First-principles data

Compound, Symmetry, Theory, Remark, Highest Γ-point phonon frequency [cm-1]
NiTaP2, #194, SevenNet-l3i5 (machine-learned potential), without LO-TO splitting, 386